{"formula": "zinc-blende ZnS", "case": "interstitial Cr (Cr_i) diffusion, 1+ charge state, unpaired electrons: 5", "xc": "HSE06", "three-dimensional migration energy [eV]": 0.57}
{"formula": "SiC", "sg": "P63mc", "case": "Sn migration by the interstitial mechanism, 4H, charge +2", "xc": "HSE06", "migration energy for two-dimensional diffusion in the (0 0 1) plane [eV]": 3.56}
{"formula": "ZnTe", "case": "In migration by the interstitial mechanism, zinc-blende, charge +3", "xc": "RPA+ on r2SCAN's orbitals", "remark": "In r2SCAN a form with the displaced host atom further from the guest, or the host further rearranged, lies up to 0.9 eV below the lowest compact form; this method missed its lab check", "three-dimensional diffusion barrier [eV]": 0.64}